Calculated properties

r2SCAN predicts that Na₃ClBr₂ [P-3m1, no. 164] has a harmonic average of the effective mass of holes over crystal directions of 1.178 mₑ.
r2SCAN+D3(BJ) predicts that Hf₃PtSe₈ [P1, no. 1] (P1 order) has a harmonic average of the effective mass of holes over crystal directions of 0.442 mₑ.
r2SCAN gives CaGa₂SiPN₃ [Cm, no. 8] a harmonic average of the effective mass of holes over crystal directions of 1.429 mₑ and a highest Γ-point phonon frequency of the simulation cell of 796.0 cm-1.
r2SCAN gives Ba₂H₃Cl [P-3m1, no. 164] (remark: doubtful) a harmonic average of the effective mass of holes over crystal directions of 0.435 mₑ.
HSE06+D3(BJ) gives C₂N₂Se₃ [Pnma, no. 62] (at 3 GPa) (remark: doubtful) a harmonic average of the effective mass of holes over crystal directions of 1.058 mₑ.
rVV10 gives C₁₃H₉BrN₂O₂Se [P2₁/c, no. 14] (remark: doubtful) a harmonic average of the effective mass of holes over crystal directions of 5.386 mₑ.
PBEsol gives Li₂BiAsO₆ [C2, no. 5] (remark: doubtful) a harmonic average of the effective mass of holes over crystal directions of 2.707 mₑ.
PBEsol+U predicts that Ba₅SrTi₄O₁₄ [Amm2, no. 38] (remark: doubtful) has a harmonic average of the effective mass of holes over crystal directions of 1.284 mₑ.
MGGAC gives Sn₃TeSe₅ [R3, no. 146] a harmonic average of the effective mass of holes over crystal directions of 0.755 mₑ.
SCAN gives Sc₃GaAl₂N₆ [Cm, no. 8] (+1.6% uniaxial strain along [001]) a harmonic average of the effective mass of holes over crystal directions of 0.643 mₑ, a strain energy of 2.452 meV per atom and a uniaxial stress (+ tensile, − compressive) of 4.206 GPa.
r2SCAN gives Cd₂SnSiAs₂Sb₂ [P1, no. 1] (remark: doubtful: the gap is so narrow that the bands may be inverted) a harmonic average of the effective mass of holes over crystal directions of 0.059 mₑ.
TASK gives YClAt2 [R3m] (on the lattice of LaClAt2) a harmonic average of the effective mass of holes over crystal directions of 0.756 mₑ.
MS-B86bl gives LiTiPtAl [F-43m] (remark: doubtful) a harmonic average of the effective mass of holes over crystal directions of 1.207 mₑ.
r2SCAN gives CsTlIn₂Cl₄ [P2/m, no. 10] (on the lattice of RbTlIn2Cl4) (remark: doubtful) a harmonic average of the effective mass of holes over crystal directions of 1.352 mₑ.
PBEsol predicts that rhombohedral potassium metaniobate (remark: doubtful) has a harmonic average of the effective mass of holes over crystal directions of 1.663 mₑ.
PBEsol predicts that RbCa₄P₂As [P4/mmm, no. 123] has a harmonic average of the effective mass of holes over crystal directions of 0.503 mₑ.